crystal & space group & method & result \\
\hline
LaIrGe$_{3}$ & I4mm & r²SCAN & unit cell volume 200.0 Å³; number of atoms in the cell 10 \\
Ti2AuNiAl2 & P-6m2 & OFR2 & unit-cell volume 89.33 Å³; number of atoms in the cell 6; volume per atom 14.89 Å³ \\
La$_{3}$GaC & Pm-3m & PET-OMat-S (machine-learned potential) & unit-cell volume 138.6 Å³; number of formula units Z 1 \\
Nb6PtAl & Pm-3 & r²SCAN & conventional cell volume 138.6 Å³; number of atoms in the cell 8 \\
RuAsSe & P21/c & r²SCAN & unit cell volume (12 atoms) 211.9 Å³ \\
Ni4InSb & C2/m & HSE06 & volume of the unit cell (12 atoms) 162.9 Å³ \\
Sr$_{13}$Ni$_{8}$O$_{16}$(PO$_{4}$)$_{8}$ & C2/m & r2SCAN+U & unit cell volume (Z = 2) 1954 Å³ \\
AuIrF6 & P-1 & r2SCAN+rVV10 & volume of the conventional unit cell (8 atoms) 109.0 Å³ \\
InN & P63/mmc & PET-OMat-S (machine-learned potential) & conventional cell volume (4 atoms) 53.88 Å³ \\
Ba$_{5}$Nb$_{3}$O$_{13}$ & P6$_{3}$/m & GGA-PBEsol & cell volume V 787.1 Å³; number of formula units Z 2 \\
Mn$_{3}$Nb$_{6}$O$_{11}$ & P-3m1 & r2SCAN+U & volume of the unit cell 245.2 Å³; number of atoms in the cell 20 \\
TaNbCo$_{6}$Al$_{4}$ & I4/mmm & GGA-PBEsol & unit-cell volume 289.1 Å³; number of atoms in the cell 24 \\
Ca$_{2}$N$_{2}$H & C2/c & GGA-PBEsol & unit-cell volume (Z = 4) 288.4 Å³ \\
Hg$_{2}$WO$_{4}$ & C2/c & r2SCAN+rVV10 & volume of the unit cell 446.0 Å³; number of atoms in the cell 28 \\
Cr$_{8}$Rh & I4/mmm & r²SCAN & conventional cell volume (18 atoms) 237.6 Å³; volume per atom 13.20 Å³ \\
Cs2KAt3 & P-3m1 & r²SCAN & unit cell volume (6 atoms) 346.2 Å³; volume per atom 57.70 Å³ \\